DFT results

CuAu-ordered GaP₀.₅As₀.₅; PBEsol; lattice parameter a 3.924 Å; c 5.547 Å; crystal density 4.770 g/cm3; mean nearest-neighbour (NN) spacing 2.388 Å
ordered Si₀.₅Ge₀.₅ in P3m1, No. 156; PBE; lattice parameter a 3.971 Å; c 9.707 Å; crystal density 3.785 g/cm3; mean nearest-neighbour (NN) spacing 2.407 Å; smallest separation between two non-hydrogen atoms 2.362 Å